Computed values

monoclinic PtNiS4 [C2/m, no. 12] / PBEsol+DMFT / electronic heat capacity coefficient γ 5.490 mJ/(mol K²)
La4GaTeS2 [P2/m] / r²SCAN+rVV10 / energy above hull 68 meV/atom / cohesive energy 5.39 eV/atom / states at Fermi level 0.53 per eV per atom / unenhanced Sommerfeld coefficient 10.00 mJ/(mol K²) / density 5.88 g/cm³ / formation energy with spin-orbit coupling -1.809 eV/atom
Bi4SnS7 [P-3m1] / r²SCAN+rVV10 / isochoric heat capacity (50 K) 116 J/(mol K) / isochoric heat capacity (100 K) 208 J/(mol K) / isochoric heat capacity (200 K) 269 J/(mol K) / isochoric heat capacity (298 K) 286 J/(mol K) / isochoric heat capacity (600 K) 295 J/(mol K) / isochoric heat capacity (1000 K) 298 J/(mol K)
Co2AgAl [P4/mmm] / PBEsol+DMFT / electronic heat capacity coefficient γ 48.72 mJ/(mol K²)
monoclinic SnGe4O9 [C2, no. 5] / DFT-r2SCAN / isochoric heat capacity (50 K) 45 J/(mol K) / isochoric heat capacity (100 K) 109 J/(mol K) / isochoric heat capacity (200 K) 200 J/(mol K) / isochoric heat capacity (298 K) 253 J/(mol K) / isochoric heat capacity (600 K) 316 J/(mol K) / isochoric heat capacity (1000 K) 336 J/(mol K)
a-Sb11Te69Se11S9 (at.%) / r²SCAN+rVV10 (remark: a learned potential made the glass) / vibrational entropy at 300 K 5.93 k_B per atom / zero-point energy 18.9 meV/atom
orthorhombic AgBi3O6 [Cmc21, no. 36] / DFT-r2SCAN / energy above hull 94 meV/atom / cohesive energy 3.60 eV/atom / states at Fermi level 0.17 per eV per atom / unenhanced Sommerfeld coefficient 3.9 mJ/(mol K²) / density 9.25 g/cm³ / formation energy with spin-orbit coupling -0.777 eV/atom
cubic Ba3InO [Pm-3m, no. 221] / r²SCAN+rVV10 / energy above hull 0.0 meV/atom / cohesive energy 3.87 eV/atom / states at Fermi level 0.69 per eV per atom / unenhanced Sommerfeld coefficient 8.20 mJ/(mol K²) / density 5.49 g/cm³
monoclinic IrO2F [Cc, no. 9] / DFT-r2SCAN / isochoric heat capacity (50 K) 10.0 J/(mol K) / isochoric heat capacity (100 K) 29.2 J/(mol K) / isochoric heat capacity (200 K) 59.2 J/(mol K) / isochoric heat capacity (298 K) 74.8 J/(mol K) / isochoric heat capacity (600 K) 92.0 J/(mol K) / isochoric heat capacity (1000 K) 96.8 J/(mol K)
NaFe3(SO4)2(OH)6 [C2] / r²SCAN+U / vibrational entropy (50 K) 34 J/(mol K) / vibrational entropy (100 K) 109 J/(mol K) / vibrational entropy (200 K) 265 J/(mol K) / vibrational entropy (298 K) 400 J/(mol K) / vibrational entropy (600 K) 720 J/(mol K) / vibrational entropy (1000 K) 1001 J/(mol K)
trigonal Sc2TiN3 [P-3m1, no. 164], element: Ti / r²SCAN, harmonic, at constant volume / harmonic heat capacity at 298 K by r2SCAN 110.4 J/(mol K)
tetragonal La2Ir4GeP3 [P-4m2, no. 115] / DFT-r2SCAN / energy above hull 56 meV/atom / cohesive energy 6.07 eV/atom / states at Fermi level 0.52 per eV per atom / unenhanced Sommerfeld coefficient 12.2 mJ/(mol K²) / density 11.62 g/cm³ / formation energy with spin-orbit coupling -1.013 eV/atom
chalcopyrite silver aluminium telluride (AgAlTe2) / r²SCAN, harmonic, at constant volume / harmonic heat capacity at 298 K by r2SCAN 94.4 J/(mol K)
SrMg2ZnSn [I4mm] / DFT-r2SCAN / energy above hull 63 meV/atom / cohesive energy 2.38 eV/atom / states at Fermi level 0.34 per eV per atom / unenhanced Sommerfeld coefficient 3.95 mJ/(mol K²) / density 4.12 g/cm³ / formation energy with spin-orbit coupling -0.388 eV/atom
orthorhombic Y2RuPdGa4 [Amm2, no. 38] / DFT-r2SCAN / energy above hull 37 meV/atom / cohesive energy 4.47 eV/atom / states at Fermi level 0.68 per eV per atom / unenhanced Sommerfeld coefficient 12.72 mJ/(mol K²) / density 7.55 g/cm³
monoclinic Eu5Ru2O12 [C2/m, no. 12] / DFT-r2SCAN / vibrational entropy (50 K) 28 J/(mol K) / vibrational entropy (100 K) 103 J/(mol K) / vibrational entropy (200 K) 268 J/(mol K) / vibrational entropy (298 K) 408 J/(mol K) / vibrational entropy (600 K) 701 J/(mol K) / vibrational entropy (1000 K) 935 J/(mol K)